Simulation summary

an optimally tuned hybrid (PBE-based, with a spin-orbit correction) predicts that BaCu2SnSe4 (Ama2) has a computed band gap indirectness (E_dir − Eg) from the optimally tuned hybrid of 0.00 eV.

an optimally tuned hybrid (PBE-based, with a spin-orbit correction) gives Ag2HgSiSe4 (I-4) a computed band gap indirectness (E_dir − Eg) from the optimally tuned hybrid of 0.00 eV.